First-principles data

Y2AuCuGe2 in P3m1 by GGA-PBEsol -> volume 19.3 Å³ per atom
kermesite (Sb2OS2) in P-1, (10-1) surface, ending in S over S and 2 Sb, from the bulk band edges by r²SCAN+rVV10 -> surface ionization energy 5.39 eV
B2 thallium chloride by BEEF-vdW (remark: without LO-TO splitting) -> highest zone-center phonon frequency 23 cm⁻¹ [experimental value: zone-centre TO phonon = 63 cm⁻¹ (infrared reflectivity oscillator fit)]
Nb4Pb3 in I4/mmm by GGA-PBEsol -> volume 20.6 Å³ per atom
P3121 Se(10-10) on R3m BaTiO3(11-20) by r²SCAN+rVV10 with HSE06 band edges -> valence offset (film less substrate) 1.50 eV, conduction offset (film less substrate) -0.592 eV
ZrB12(111)/Ba2PCl(0001) by r²SCAN+rVV10 with HSE06 band edges (remark: this method failed a lab check: a barrier's change between two metals on one substrate) -> electron barrier 1.46 eV, hole barrier 0.358 eV
Y3Pd4Al2 in C2/m by r²SCAN -> absorption of a small sphere in water (400 to 700 nm) 29 μm²/μm³, absorption of a small sphere in water (700 to 1350 nm) 5.4 μm²/μm³
Zr2ON2 in I4/mmm, at T = 600 K by r²SCAN -> lattice thermal conductivity 10 W/(m K), isotopically pure lattice thermal conductivity 10 W/(m K), lattice thermal conductivity in 100 nm grains 6.8 W/(m K), lattice thermal diffusivity 4.8 mm²/s, isochoric heat capacity 2.14 MJ/(m³ K), heat capacity weighted anharmonic linewidth percent of frequency 4.2
K5U2O4F9 in C2/c by r²SCAN shifted to the HSE06 gap -> refractive index at 589 nm (at 21° from a) 1.52, refractive index at 589 nm (at 33° from c) 1.55, refractive index at 589 nm (along b) 1.63 [experimental value: K5U2O4F9 (phase not stated): refractive index = 1.536 (at 589 nm, greatest principal value)]
V in Pmma by r²SCAN -> interband ε2 (0.5 eV) 81, interband ε2 (0.75 eV) 48, interband ε2 (1 eV) 28, interband ε2 (1.25 eV) 21, interband ε2 (1.5 eV) 23, interband ε2 (2 eV) 26
Nb3TeI7 bilayer by r²SCAN+rVV10 -> work of separation 0.262 J/m², shear stiffness 14.3 GPa/nm, gap between the layers' outermost nuclei 3.082 Å
ZnAl2VO6 in C2/c by r²SCAN+U -> gap slope with pressure 7.3 meV/GPa, theoretical gap slope with log volume -1.01 eV, theoretical least direct gap slope with log volume -1.02 eV, log moment slope with log volume 0.12, hydrostatic bulk modulus 139 GPa
CsCl-type LaAg in Pm-3m by r²SCAN -> interband ε2 (3 eV) 7.0, interband ε2 (5 eV) 4.5
CoRu7 in P-6m2 by r²SCAN+DMFT at 600 K with a fixed double counting, paramagnetic -> paramagnet's gap by DMFT 0.0 eV, mass enhancement by DMFT 1.21, electronic heat capacity coefficient γ by DMFT, per formula unit 22.9 mJ/(mol K²), largest instantaneous local moment along one axis by DMFT 1.57 μB, paramagnet's largest lasting local moment along one axis by DMFT 0.20 μB
Ti4PbSiC2 in P-6m2 by r²SCAN -> formation energy -0.79 eV per atom
Fe2Ni8As in C2/m by r²SCAN -> states at the Fermi level 0.74 per eV per atom
ScPdAg in Cmcm by HSE -> lowest optical phonon at the zone centre (negative if imaginary) 63.73 cm⁻¹
BaCaCdGa2GeO8 in Pc by HSE -> theoretical band gap 4.23 eV
TiRhCo2 in I4/mmm, at 4.5 GPa by HSE -> lowest optical phonon at the zone centre (negative if imaginary) 95.94 cm⁻¹
Tb4CoCd in F-43m by r²SCAN -> electron phonon coupling lambda 0.50, three lowest branches share of lambda 11 %, superconducting temperature without 4f moments 0.64 K, superconducting temperature anisotropic without 4f moments 0.64 K, superconducting temperature by McMillan's formula without 4f moments 0.73 K, superconducting temperature by Allen and Dynes formula without 4f moments 0.74 K
ScSe2 in C2/m, at 300 K by r²SCAN -> frequency below which heat is carried (50%) 53 cm-1, frequency below which heat is carried (90%) 123 cm-1
In3Ga4P6As in Cm, neutral arsenic-on-gallium antisite defect (site 4 of 4), 28-atom cell, μ_i = μ_i(pure element) by GGA-PBEsol -> formation energy 2.26 eV
Ba2ZnF6 in I4/mmm, holes by HSE06 with spin–orbit coupling -> highest power factor over relaxation time (300 K) 24 ×10¹⁰ W/(m K² s), highest power factor over relaxation time (600 K) 33 ×10¹⁰ W/(m K² s), highest power factor over relaxation time (900 K) 37 ×10¹⁰ W/(m K² s)
Ge2As3P in Cm, temperature: 300 by Boltzmann equation in PET-MAD, on a structure that the potential relaxed and DFT didn't -> share of the lattice thermal conductivity that is tunnelling between modes at 300 K by the Boltzmann equation in a learned potential 0.31 %, share of the heat-carrying phonons' scattering that is by four-phonon collisions at 300 K by the Boltzmann equation in a learned potential 7.4 %, free path beyond which half of the heat is carried at 300 K by the Boltzmann equation in a learned potential 112.6 nm, lattice thermal conductivity along a at 300 K by the Boltzmann equation in a learned potential 14.55 W/(m K), lattice thermal conductivity along b at 300 K by the Boltzmann equation in a learned potential 13.60 W/(m K), lattice thermal conductivity along c at 300 K by the Boltzmann equation in a learned potential 1.46 W/(m K)
C16H14N2O5 in P-1 by r²SCAN+rVV10 -> energy above hull 377 meV/atom, cohesive energy 4.98 eV/atom, density 1.53 g/cm³
LaSbS3 in P21/c by r²SCAN and r²SCAN+rVV10 -> electronic permittivity 7.05, ionic permittivity 9.58, refractive index 2.66, birefringence 0.116, reflectance below the gap 0.205, electronic polarisability 20.5 Å³ per formula unit
AlGe in Imm2 by r²SCAN -> elastic constant (C11) 117 GPa, elastic constant (C12) 22.7 GPa, elastic constant (C13) 18.9 GPa, elastic constant (C22) 143 GPa, elastic constant (C23) 63.7 GPa, elastic constant (C33) 150 GPa
Au5AgGa in P4/mmm, Al substituting for Ga, 1 in 4 by r²SCAN -> lattice constant a 4.202 Å, lattice constant c 7.124 Å, mean distance from the doped site to its 8 nearest neighbours 2.586 Å, change in volume per atom -0.193 %
Cs4CdSb2Cl12 in R-3m, holes by r²SCAN with spin–orbit coupling -> Seebeck coefficient at 900 K (doping 1e+18 per cm³) 724 μV/K, Seebeck coefficient at 900 K (doping 1e+19 per cm³) 526 μV/K, Seebeck coefficient at 900 K (doping 1e+20 per cm³) 327 μV/K, Seebeck coefficient at 900 K (doping 1e+21 per cm³) 126 μV/K
Ga3Te2Se in Cmcm by r²SCAN+rVV10 -> density 5.27 g/cm³, energy above competing phases 9 meV/atom, cohesive energy 3.29 eV/atom
Ba2Ca2Bi2Se in I4/mmm by r²SCAN+rVV10 -> elastic constant (C11) 84.8 GPa, elastic constant (C12) 10.4 GPa, elastic constant (C13) 10.0 GPa, elastic constant (C33) 78.9 GPa, elastic constant (C44) 13.7 GPa, elastic constant (C66) 20.6 GPa
alpha-PbO2-type SnO2 in Pbcn, -3% biaxial strain in the (100) plane by GGA-PBEsol -> mean electron effective mass 0.18 electron masses [experimental value: unstrained SnO2 (P42/mnm): electron mass = 0.3 m_e (density-of-states)]